Simulation summary

compound	space group	method	result
lanthanum gold silicide (LaAu5Si2)	Immm	r²SCAN	resistivity times mean free path along worst axis 18.9 ×10⁻¹⁶ Ω m²
Y2Mn2Co15 intermetallic	R-3m	r²SCAN	resistivity times mean free path along worst axis 18.5 ×10⁻¹⁶ Ω m²; spin polarisation of current 84 %
yttrium scandium aluminum oxide (YSc2AlO)	P4/mmm	r²SCAN	resistivity times mean free path along worst axis 12.9 ×10⁻¹⁶ Ω m²
CaIn2Ga2 intermetallic	I4/mmm	r²SCAN	resistivity times mean free path along worst axis 36.8 ×10⁻¹⁶ Ω m²
Ba2SrGa2Sn2 intermetallic	Immm	r²SCAN	resistivity times mean free path along worst axis 270 ×10⁻¹⁶ Ω m²
Ba2Au5Sn3	Ibam	r²SCAN	resistivity times mean free path along worst axis 35.4 ×10⁻¹⁶ Ω m²
Sc3ZrIn intermetallic	C2/m	r²SCAN	resistivity times mean free path along worst axis 46.1 ×10⁻¹⁶ Ω m²; spin polarisation of current 14 %
Sr3In8 intermetallic	Immm	r²SCAN	resistivity times mean free path along worst axis 102 ×10⁻¹⁶ Ω m²
Sc4Mg3Hf intermetallic	P4/mmm	r²SCAN	resistivity times mean free path along worst axis 53.4 ×10⁻¹⁶ Ω m²
calcium monocarbide	C2/m	r2SCAN+rVV10	resistivity times mean free path along worst axis 67.6 ×10⁻¹⁶ Ω m²
Ni2NbTeSe2	P2_1/m	r2SCAN+rVV10	resistivity times mean free path along worst axis 305 ×10⁻¹⁶ Ω m²
Ru2I5Br	Amm2	r2SCAN+rVV10	resistivity times mean free path along worst axis 719 ×10⁻¹⁶ Ω m²
Y2RhCu2 intermetallic	C2/m	r²SCAN	resistivity times mean free path along worst axis 26.1 ×10⁻¹⁶ Ω m²
CuAg2Zn intermetallic	Imm2	r²SCAN	resistivity times mean free path along worst axis 10.9 ×10⁻¹⁶ Ω m²
MgZrAl intermetallic	P-62m	r²SCAN	resistivity times mean free path along worst axis 86.2 ×10⁻¹⁶ Ω m²
Ba2AgAu2	Immm	r²SCAN	resistivity times mean free path along worst axis 26.9 ×10⁻¹⁶ Ω m²